DFT results

compound	space group	functional	result
TiTaP₂	P3̄m1	r²SCAN	nearest neighbours (Ti–P) 2.50 Å; nearest neighbours (Ta–P) 2.53 Å
RbSrMnI5	C2/c	r2SCAN+U+rVV10	nearest neighbours (Mn–I) 2.71 Å; nearest neighbours (Sr–I) 3.14 Å; nearest neighbours (Rb–I) 3.56 Å
NbPd2	Immm	r²SCAN	nearest neighbours (Nb–Pd) 2.80 Å
Th4Si3S	I4/mmm	r²SCAN	nearest neighbours (Th–Si) 2.98 Å; nearest neighbours (Th–S) 2.99 Å
Mg₁₂Ag₂Ga₅	C2/m	r²SCAN	nearest neighbours (Ga–Ga) 2.68 Å; nearest neighbours (Mg–Ag) 2.70 Å; nearest neighbours (Ag–Ga) 2.72 Å; nearest neighbours (Mg–Ga) 2.74 Å
K₃Ce(PO₄)₂	P2₁/m	r2SCAN+U	nearest neighbours (P–O) 1.52 Å; nearest neighbours (Ce–O) 2.37 Å; nearest neighbours (K–O) 2.67 Å
K₂NbO₂F₃	Pnma	r²SCAN	nearest neighbours (Nb–O) 1.77 Å; nearest neighbours (Nb–F) 2.02 Å; nearest neighbours (K–F) 2.65 Å
AgMnIn₂Se₄	Fmm2	r2SCAN+rVV10	nearest neighbours (Mn–Se) 2.52 Å; nearest neighbours (In–Se) 2.65 Å; nearest neighbours (Ag–Se) 2.66 Å
C₁₇H₁₉IrOS	P1̄	r2SCAN+rVV10	nearest neighbours (H–C) 1.08 Å; nearest neighbours (C–O) 1.22 Å; nearest neighbours (C–C) 1.38 Å; nearest neighbours (C–S) 1.83 Å; nearest neighbours (Ir–C) 2.04 Å
MnO₂	I4/m	r2SCAN+U	nearest neighbours (Mn–O) 1.88 Å
Ba₂Mg₄GaGe₃	P4̄m2	r²SCAN	nearest neighbours (Mg–Ge) 2.71 Å; nearest neighbours (Mg–Ga) 2.77 Å; nearest neighbours (Ba–Ge) 3.56 Å
BiCoO(PO₄)	P2₁/c	r2SCAN+U	nearest neighbours (P–O) 1.54 Å; nearest neighbours (Co–O) 2.02 Å; nearest neighbours (Bi–O) 2.15 Å
RbNdTa₂O₇	P4/mmm	r²SCAN	nearest neighbours (Ta–O) 1.79 Å; nearest neighbours (Nd–O) 2.65 Å; nearest neighbours (Rb–O) 3.14 Å
MnNi₂Rh₅	I4/mmm	r²SCAN	nearest neighbours (Ni–Rh) 2.56 Å; nearest neighbours (Mn–Rh) 2.67 Å
GdRhPt	Imma	r²SCAN	nearest neighbours (Rh–Rh) 2.68 Å; nearest neighbours (Pt–Pt) 2.69 Å; nearest neighbours (Gd–Rh) 3.15 Å
CaAg₃In₂	C2/m	r²SCAN	nearest neighbours (Ag–In) 2.75 Å; nearest neighbours (Ag–Ag) 2.79 Å; nearest neighbours (Ca–Ag) 3.23 Å